{"formula": "hexagonal KLiTe", "sg": "P-6m2, no. 187", "xc": "DSH", "computed minimum direct band gap [eV]": 3.705}